Simulation summary

Formula  Space group  Theory  Result
AuCuSb  P213  BEEF-vdW  unit cell volume 247.5 Å³; number of atoms in the cell 12
TaGe2  I4/mmm  r2SCAN meta-GGA  unit cell volume 96.56 Å³; number of formula units Z 2
Al3Be2Cu5Y2  C2/m  HSEsol  unit cell volume (Z = 2) 352.3 Å³; volume per atom 14.68 Å³
Cd2MgSe4Zn  R3m  DFT (PBEsol)  unit cell volume (hexagonal axes) 627.6 Å³; number of atoms in the cell 24